Calculated properties

formula & symmetry & functional & result \\
\hline
orthorhombic Nd$_2$NiGe$_3$ & Imm2 & DFT-r2SCAN & cell volume V 254.4 Å³; number of atoms in the cell 12; volume per atom 21.20 Å³ \\
NaHCl2 & Pnnm & PET-MAD-S 1.6+D3(BJ) (machine-learned potential) & cell volume V 161.2 Å³; number of atoms in the cell 8; volume per atom 20.15 Å³ \\
18R-ZnS & R3m & DFT-PBEsol & cell volume V (hexagonal axes, 36 atoms) 692.6 Å³ \\
trigonal ordered InP$_{0.75}$As$_{0.25}$ & P3m1 & SevenNet-l3i5+D3(BJ) (machine-learned potential) & cell volume V 210.5 Å³; number of atoms in the cell 8 \\
monoclinic HfZrCo$_2$Ni$_2$Si$_4$ & C2/m & SevenNet-l3i5 (machine-learned potential) & cell volume V 272.1 Å³; number of formula units Z 2 \\
orthorhombic InAlS$_2$ & Ima2 & r2SCAN+rVV10 & cell volume V 374.3 Å³; number of formula units Z 4 \\
ScCuSe2 & R-3m & DFT-r2SCAN & cell volume V (hexagonal axes) 301.3 Å³; number of atoms in the cell 12; volume per atom 25.11 Å³ \\
monoclinic SrPd$_2$Sb$_2$ & P2$_1$/m & DFT-r2SCAN & cell volume V 234.8 Å³; number of atoms in the cell 10; volume per atom 23.48 Å³ \\
tetragonal Mg$_3$Zn$_2$Se$_5$ & I$\bar{4}$m2 & LDA+U & cell volume V 469.7 Å³; number of formula units Z 2 \\
Sr2ZnAsSb & P21/m & MACE-MPA-0 (machine-learned potential) & cell volume V 317.2 Å³; number of atoms in the cell 10 \\
LaTiBN & P4/nmm & optPBE-vdW & cell volume V 123.4 Å³; number of atoms in the cell 8 \\
cubic Ba$_4$Pd & Pm$\bar{3}$m & DFT-PBEsol & cell volume V (Z = 1) 246.8 Å³ \\
La2MgHfO6 & P21/c & DFT-HSE06 & cell volume V (20 atoms) 262.6 Å³ \\
hexagonal Mo$_5$Ge$_3$ & P6$_3$/mcm & DFT-PBEsol & cell volume V (Z = 2) 239.8 Å³ \\
tetragonal Mg$_2$ZnCdTe$_4$ & I$\bar{4}$ & DFT-r2SCAN & cell volume V 524.5 Å³; number of atoms in the cell 16 \\
tetragonal Ta$_2$Be & I4/mcm & DFT-PBEsol & cell volume V (Z = 4) 173.6 Å³ \\
monoclinic FeTcO$_3$ & Cc & r2SCAN+U+rVV10 & cell volume V (Z = 4) 215.2 Å³ \\
MgIr2Sn2 & P-3m1 & r2SCAN+D3(BJ)-ATM & cell volume V 93.13 Å³; number of atoms in the cell 5; volume per atom 18.63 Å³ \\
monoclinic HfZr$_2$TiO$_8$ & Pm & DFT-PBE & cell volume V (12 atoms) 242.9 Å³; volume per atom 20.24 Å³ \\
tetragonal Zn$_4$O$_3$Te & I$\bar{4}$2m & CAM-B3LYP & cell volume V (Z = 2) 242.3 Å³; volume per atom 15.14 Å³ \\
BaZn2Si & P63/mmc & PET-OMat-S (machine-learned potential) & cell volume V (8 atoms) 193.6 Å³ \\
cubic SrSnO3 & Pm-3m & SevenNet-l3i5 (machine-learned potential) & cell volume V (5 atoms) 69.51 Å³ \\
orthorhombic Ti$_2$InB$_2$ & Cmmm & DFT-HSE06 & cell volume V (10 atoms) 125.3 Å³ \\
La6Pd16In7 & Fm-3m & DFT-r2SCAN & cell volume V (Z = 4) 2381 Å³ \\
monoclinic BaAg$_2$SiSeS$_3$ & Cm & PET-OMat-S+D3(BJ) (machine-learned potential) & cell volume V 371.1 Å³; number of atoms in the cell 16 \\
trigonal ZnMnS$_2$ & P3m1 & DFT-r2SCAN & cell volume V (Z = 3) 245.5 Å³ \\
inverse spinel MgGa$_2$O$_4$ & Imma & r2SCAN+rVV10 & cell volume V (28 atoms) 280.8 Å³; volume per atom 10.03 Å³ \\
bcc Sb & - & PBE+SOC & cell volume V 55.82 Å³; number of atoms in the cell 2 \\
tetragonal CaFeO$_2$ & P$\bar{4}$2$_1$m & r2SCAN+U & cell volume V (Z = 2) 102.5 Å³ \\
cubic Mg$_3$Pd$_4$Sb & Im$\bar{3}$m & DFT-r2SCAN & cell volume V 261.0 Å³; number of formula units Z 2 \\
monoclinic KGd(CO$_3$)$_2$ & C2/c & DFT-r2SCAN & cell volume V (40 atoms) 534.0 Å³ \\
tetragonal CsKCuBrCl$_6$ & P4/nmm & DFT-HSE06 & cell volume V 626.8 Å³; number of formula units Z 2 \\